Simulation summary

Co3Ni3Cu [P63/m] by PBEsol+DMFT -> linear specific heat coefficient γ 159.81 mJ/(mol K²)
CaRu2SiP [Fmm2] by PBEsol+DMFT -> linear specific heat coefficient γ 7.350 mJ/(mol K²)